r2SCAN predicts that LiGaCl3 [Pnma] has an rms displacement of Cl along the a axis at 298 K of 0.161 angstrom, an rms vibrational amplitude of Cl in the b direction at 298 K of 0.154 angstrom and a root-mean-square displacement of chlorine along the c axis at 298 K of 0.148 angstrom.

r2SCAN predicts that hexagonal perovskite Ba3ErRu2O9 has a root-mean-square displacement of oxygen along the c axis at 298 K of 0.092 angstrom and an O RMS displacement ⊥ c at 298 K of 0.095 angstrom.

r2SCAN predicts that Ba(N3)Cl [No. 11] has an rms displacement of Ba along the a axis at 298 K of 0.102 angstrom, an rms vibrational amplitude of Ba in the b direction at 298 K of 0.103 angstrom, a root-mean-square displacement of barium along the c axis at 298 K of 0.110 angstrom, an rms displacement of N along the a axis at 298 K of 0.109 angstrom, an rms vibrational amplitude of N in the b direction at 298 K of 0.131 angstrom and a root-mean-square displacement of nitrogen along the c axis at 298 K of 0.136 angstrom.

r2SCAN+rVV10 predicts that BiAsSe [No. 62] has an rms displacement of Bi along the a axis at 298 K of 0.117 angstrom, an rms vibrational amplitude of Bi in the b direction at 298 K of 0.101 angstrom, a root-mean-square displacement of bismuth along the c axis at 298 K of 0.125 angstrom, an rms displacement of As along the a axis at 298 K of 0.122 angstrom, an rms vibrational amplitude of As in the b direction at 298 K of 0.100 angstrom and a root-mean-square displacement of arsenic along the c axis at 298 K of 0.109 angstrom.

r2SCAN predicts that KReO4 [No. 88] has a root-mean-square displacement of potassium along the c axis at 298 K of 0.133 angstrom, a K RMS displacement ⊥ c at 298 K of 0.143 angstrom, a root-mean-square displacement of rhenium along the c axis at 298 K of 0.124 angstrom, a Re RMS displacement ⊥ c at 298 K of 0.117 angstrom, a root-mean-square displacement of oxygen along the c axis at 298 K of 0.153 angstrom and an O RMS displacement ⊥ c at 298 K of 0.149 angstrom.

r2SCAN gives Zn2SnSiP4 [No. 82] a root-mean-square displacement of zinc along the c axis at 298 K of 0.096 angstrom, a Zn RMS displacement ⊥ c at 298 K of 0.096 angstrom, a root-mean-square displacement of tin along the c axis at 298 K of 0.081 angstrom, a Sn RMS displacement ⊥ c at 298 K of 0.083 angstrom, a root-mean-square displacement of silicon along the c axis at 298 K of 0.077 angstrom and a Si RMS displacement ⊥ c at 298 K of 0.079 angstrom.

r2SCAN gives CaYRh2Zn [No. 44] an rms displacement of Rh along the a axis at 298 K of 0.095 angstrom, an rms vibrational amplitude of Rh in the b direction at 298 K of 0.094 angstrom, a root-mean-square displacement of rhodium along the c axis at 298 K of 0.103 angstrom, an rms displacement of Zn along the a axis at 298 K of 0.083 angstrom, an rms vibrational amplitude of Zn in the b direction at 298 K of 0.100 angstrom and a root-mean-square displacement of zinc along the c axis at 298 K of 0.115 angstrom.

r2SCAN gives AgCuVO4 [No. 62] an rms displacement of V along the a axis at 298 K of 0.074 angstrom, an rms vibrational amplitude of V in the b direction at 298 K of 0.085 angstrom, a root-mean-square displacement of vanadium along the c axis at 298 K of 0.083 angstrom, an rms displacement of O along the a axis at 298 K of 0.108 angstrom, an rms vibrational amplitude of O in the b direction at 298 K of 0.111 angstrom and a root-mean-square displacement of oxygen along the c axis at 298 K of 0.109 angstrom.

r2SCAN gives AgSc(CO3)2 [No. 15] an rms displacement of C along the a axis at 298 K of 0.088 angstrom, an rms vibrational amplitude of C in the b direction at 298 K of 0.096 angstrom, a root-mean-square displacement of carbon along the c axis at 298 K of 0.089 angstrom, an rms displacement of O along the a axis at 298 K of 0.114 angstrom, an rms vibrational amplitude of O in the b direction at 298 K of 0.137 angstrom and a root-mean-square displacement of oxygen along the c axis at 298 K of 0.111 angstrom.

r2SCAN predicts that K4Ru(NO2)6 [No. 148] has a root-mean-square displacement of oxygen along the c axis at 298 K of 0.163 angstrom and an O RMS displacement ⊥ c at 298 K of 0.156 angstrom.

r2SCAN gives SrAuIn [No. 62] an rms displacement of Sr along the a axis at 298 K of 0.110 angstrom, an rms vibrational amplitude of Sr in the b direction at 298 K of 0.111 angstrom, a root-mean-square displacement of strontium along the c axis at 298 K of 0.114 angstrom, an rms displacement of Au along the a axis at 298 K of 0.116 angstrom, an rms vibrational amplitude of Au in the b direction at 298 K of 0.108 angstrom and a root-mean-square displacement of gold along the c axis at 298 K of 0.119 angstrom.

r2SCAN gives Na3Y3(BO3)4 [No. 186] a root-mean-square displacement of oxygen along the c axis at 298 K of 0.107 angstrom and an O RMS displacement ⊥ c at 298 K of 0.103 angstrom.